DFT results

crystal & symmetry & theory & result \\
\hline
monoclinic Ga2S3 & Cc & r2SCAN+rVV10 & unit cell volume 429.4 Å³; number of formula units Z 4 \\
PdCu & Pnma & DFT (PBEsol) & unit cell volume 209.0 Å³; number of formula units Z 8 \\
RbMgInP2 & P-4m2 & DFT (PBE) & unit cell volume 158.4 Å³; number of formula units Z 1 \\
tetragonal CsPb2Br5 & - & DFT (PBEsol) & unit cell volume 1070 Å³; number of formula units Z 4; volume per atom 33.45 Å³ \\
CaAl2Si2-type BaCd2As2 & P-3m1 & PBE+D4 & unit cell volume 138.3 Å³; number of formula units Z 1 \\
MgZnSe2 & R3m & LAK & unit cell volume (hexagonal axes) 301.8 Å³; number of formula units Z 3 \\
Sr2PtAgN & P4/mmm & DFT-LDA & unit cell volume (Z = 1) 105.8 Å³ \\
ScGaTe2H2 & Pmm2 & DFT (PBE) & unit cell volume 116.2 Å³; number of formula units Z 1 \\